First-principles data

rhombohedral Eu6UO12 in R-3, no. 148, Mössbauer signal from 151Eu nuclei by r²SCAN → Eu Mössbauer isomer shift with respect to EuF3 0.9 mm/s
rhombohedral Ra2EuBiO6 in R-3, no. 148, Mössbauer signal from 151Eu nuclei by r²SCAN → Eu Mössbauer isomer shift with respect to EuF3 2.5 mm/s